Simulation summary

formula, space group, functional, remark, B/G ratio, longitudinal acoustic velocity [km/s], S-wave velocity VS [km/s], mean acoustic wave velocity [km/s], Debye temperature TD [K], theoretical minimum κL [W/mK]
Zr4Cu3, #139, DFT-r2SCAN, "metallic, and in good metals electrons carry most of the heat", 2.51, 4.97, 2.54, 2.84, 322, 0.81